First-principles data

r2SCAN gives Be$_2$Zn$_3$Se$_5$ (R3m) a volume of the conventional unit cell (hexagonal axes) of 616.0 Å³ and a number of atoms in the cell of 30.
r²SCAN+SOC predicts that BaCaCu$_2$Zn$_2$ (P$\bar{3}$m1) has a unit cell volume of 138.6 Å³ and a number of formula units Z of 1.
LAK gives B2 NiMn (Pm$\bar{3}$m) a conventional cell volume (2 atoms) of 26.40 Å³.
PET-OMat-S (machine-learned potential) gives GdV$_2$Ge$_2$ (I4/mmm) a unit cell volume of 177.0 Å³ and a number of atoms in the cell of 10.